Calculated properties

Task: estimate the r2SCAN result for natisite-type Na2TiGeO5.
Answer: ⟨V_Bader⟩(Na) 8.2 Å3, ⟨V_Bader⟩(Ti) 7.8 Å3, ⟨V_Bader⟩(Ge) 7.8 Å3 and ⟨V_Bader⟩(O) 16.3 Å3